First-principles data

Cu$_2$Al$_6$O$_5$(BO$_3$)$_4$ (Cm, No. 8); r2SCAN shifted to the HSE06 gap; onset of direct absorption at 1 per μm: 4.15 eV; computed onset above band gap: 0.02 eV; onset of direct absorption at 10 per μm: 4.22 eV; direct absorption at 589 nm: 0.00 per μm; efficiency of an ideal solar cell 0.5 μm thick by direct absorption: 0.0 %
In$_2$S$_3$ (indium sulphide) (Imm2, No. 44); r2SCAN+rVV10 and r2SCAN; strongest infrared line: 261 cm-1; strongest infrared line's intensity: 503 km/mol; total infrared intensity: 1539 km/mol; highest polar longitudinal frequency: 386 cm-1
NaMn$_3$(HPO$_4$)$_2$(PO$_4$) (C2/c, No. 15); r2SCAN+U shifted to the HSE06 gap; refractive index at long wavelengths: 1.66; electronic permittivity: 2.74; refractive index at 589 nm: 1.67; birefringence at long wavelengths: 0.038; birefringence at 589 nm: 0.039; Abbe number: 67
Ca$_2$Zn$_2$Ga (C2/m, No. 12); r²SCAN (remark: metallic, and in good metals electrons carry most of the heat); bulk over shear modulus: 1.67; longitudinal sound speed: 4.47 km/s; transverse sound speed: 2.58 km/s; mean sound speed: 2.86 km/s; Debye temperature: 300 K; minimum lattice thermal conductivity: 0.66 W/(m K)
Ni$_2$ZnAs$_2$ (P$\bar{6}$m2, No. 187); r2SCAN+rVV10; density: 7.67 g/cm³; energy above competing phases: 58 meV/atom; cohesive energy: 3.75 eV/atom; states at Fermi level: 0.52 per eV per atom
largely disordered Tc$_3$Zr in contact with a-HfO$_2$, with 7 O/nm² at the interface; r²SCAN (remark: a learned potential made the glass); work function of the parted electrode: 4.832 eV
Cs$_5$(AsO$_4$)F$_2$ (Amm2, No. 38); r2SCAN+rVV10; volume: 24.6 Å³/atom
Tl$_3$Zn$_2$CrF$_9$ (C2/m, No. 12); r2SCAN+U; site moments (Cr): 3.14 μB
C$_{10}$H$_{24}$CoN$_2$O$_{16}$S$_2$ (P$\bar{1}$, No. 2); r2SCAN+U+rVV10 shifted to the HSE06 gap; onset of direct absorption at 1 per μm: 4.37 eV; computed onset above band gap: 0.06 eV; onset of direct absorption at 10 per μm: 4.71 eV; direct absorption at 589 nm: 0.00 per μm; efficiency of an ideal solar cell 0.5 μm thick by direct absorption: 0.0 %
MgAu$_2$Al (P4/mmm, No. 123); PBEsol; density of states within about 0.2 eV of the Fermi level: 0.266 states/eV per atom; mean Fermi velocity: 11.05 10⁵ m/s; shear modulus (Hill average): 33.38 GPa; Young's modulus (Hill average): 90.95 GPa; elastic constant C11: 133.8 GPa; elastic constant C12: 104.5 GPa
cubic Cs2ZrI6, keeping the Cs2UI6 lattice; HSE06; computed smallest direct gap: 2.749 eV
CuAgIn (Pnma, No. 62); r²SCAN; field gradient Vzz (Cu): -1.91 ×10²¹ V/m²; field gradient's asymmetry (Cu): 0.19; quadrupole coupling size (Cu): 10.2 MHz; highest NQR line (Cu): 5.12 MHz; field gradient Vzz (Ag): 3.89 ×10²¹ V/m²; field gradient's asymmetry (Ag): 0.67